Simulation summary

| formula | symmetry | case | theory | strain normal to the (0001) plane [%] |
|---|---|---|---|---|
| GeSi3 | P3m1 | -2% biaxial strain in the (0001) plane | r²SCAN | 0.627 |
| wurtzite AlN | P63mc | -2% biaxial strain in the (0001) plane | GGA-PBEsol | 1.182 |
| V$_3$Sb$_2$ | R-3m | +2% (0001) biaxial strain | r²SCAN | -1.032 |
| ScGaN2 | P3m1 | -1.5% biaxial strain in the (0001) plane | GGA-PBEsol | 1.739 |
| AlBNAs | R3m | -1% (0001) biaxial strain | GGA-PBEsol | 0.299 |